Calculated properties

PdAuAl2 in C2/m / hybrid DFT (HSE06) (remark: doubtful: it includes the strain energy of another functional's geometry) / formation enthalpy -0.67 eV atom⁻¹
tetragonal Ta3Li2 in I4/mmm / DFT (r2SCAN) / density of electronic states g(E) within roughly 0.4 eV on either side of the Fermi level 0.709 states/eV per atom
triclinic FeSn(BO3)2 in P-1, at a temperature of 300 K / r2SCAN+U / median mean free path Λ of thermal energy carriers 48 nm / median group velocity of heat-carrying phonons 3.7 km/s / median phonon scattering time for heat-carrying modes 12 ps
tetragonal PdCuAl2 in P4/mmm / DFT (r2SCAN) / PDOS(EF) of palladium 4d orbitals per eV per atom of Pd 0.11 / PDOS(EF) of copper 3d orbitals per eV per atom of Cu 0.057 / PDOS(EF) of aluminum 3p orbitals per eV per atom of Al 0.22